Sc8IrAg2 (C2/m)
functional: DFT-r2SCAN
volume per atom: 21.5 Å³/atom

LaNiPtZn (R3m)
functional: DFT-r2SCAN
real dielectric function ε$_{1}$(633 nm): -5.7
dielectric loss factor ε″ at 633 nm wavelength: 20

CrRuAl3 (I4mm)
functional: DFT-r2SCAN
volume per atom: 14.1 Å³/atom

lithium hexatitanate (#12), O vacancy, Wyckoff position 4i (0.16, 0, 0.9), at the chemical potential limit that most favours the defect
functional: r2SCAN with HSE06 band edges
remark: further charges may be stable
formation energy in the +2 charge state with the Fermi level at the valence band maximum: -5.52 eV
formation energy in the +1 charge state with the Fermi level at the valence band maximum: -1.80 eV